Computed values

Formula & Space group & Theory & Result \\
\hline
monoclinic Tl$_{2}$LaP$_{2}$S$_{7}$ & C2/m & r²SCAN+rVV10 & unit cell volume 1207 Å³; number of atoms in the cell 48; volume per atom 25.14 Å³ \\
trigonal Ag$_{3}$AlGa$_{2}$S$_{6}$ & P31m & PET-OMat-S (machine-learned potential) & unit cell volume 231.3 Å³; number of formula units Z 1 \\
ZnS & P42/mnm & DFT-HSE06 & unit cell volume 167.9 Å³; number of atoms in the cell 8 \\
B2 ScRu & - & DFT-PBEsol & unit cell volume (Z = 1) 31.83 Å³ \\